{"compound": "tetragonal lead zirconium tin oxide (Pb₂ZrSnO₆)", "space_group": "P4/mmm, tetragonal", "method": "SevenNet-0 (machine-learned potential)", "conventional cell volume [Å³]": 144.8, "number of formula units Z": 1, "volume per atom [Å³]": 14.48}
{"compound": "rhombohedral thallium palladium telluride (TlPd₂Te₃)", "space_group": "R3̄m, rhombohedral", "method": "r2SCAN+rVV10", "unit-cell volume (hexagonal axes) [Å³]": 990.7, "number of atoms in the cell": 36}
{"compound": "monoclinic AsMoP", "space_group": "C2/m, monoclinic", "method": "SOGGA", "volume of the conventional unit cell [Å³]": 184.2, "number of formula units Z": 4}
{"compound": "monoclinic barium strontium platinum bromide (BaSrPtBr)", "space_group": "P2₁/m, monoclinic", "method": "DFT (PBEsol)", "unit cell volume [Å³]": 249.0, "number of formula units Z": 2}
{"compound": "LiNO3", "space_group": "R-3c", "method": "r2SCAN meta-GGA", "cell volume (hexagonal axes, Z = 6) [Å³]": 283.3}
{"compound": "tetragonal OP₂Se₂", "space_group": "P4/nmm, tetragonal", "method": "PBE+D3(BJ)", "unit cell volume (Z = 2) [Å³]": 164.3}
{"compound": "cubic silver zinc arsenide (AgZnAs)", "space_group": "F4̄3m, cubic", "method": "r2SCAN+rVV10", "volume of the conventional unit cell [Å³]": 222.4, "number of atoms in the cell": 12, "volume per atom [Å³]": 18.53}
{"compound": "MoWSe6", "space_group": "C2/m", "method": "Hartree-Fock", "remark": "doubtful: the cell isn't fully relaxed", "volume of the conventional unit cell [Å³]": 801.0, "number of formula units Z": 4}
{"compound": "m-gallium monotelluride", "method": "MACE-MPA-0 (a learned potential that was trained on PBE), at its own relaxed structure and not DFT's", "unit cell volume [Å³]": 781.7, "number of formula units Z": 12}
{"compound": "trigonal titanium sulfide (Ti₂S)", "space_group": "P3̄m1, trigonal", "method": "r2SCAN-L", "unit cell volume (3 atoms) [Å³]": 48.46, "volume per atom [Å³]": 16.15}
{"compound": "Cs4Au2PAs", "space_group": "Amm2", "method": "MS1", "volume of the conventional unit cell (16 atoms) [Å³]": 597.8}
{"compound": "rhombohedral magnesium calcium oxide (MgCaO₂)", "space_group": "R3̄m, rhombohedral", "method": "DFT (PBEsol)", "volume of the unit cell (hexagonal axes, 12 atoms) [Å³]": 137.1}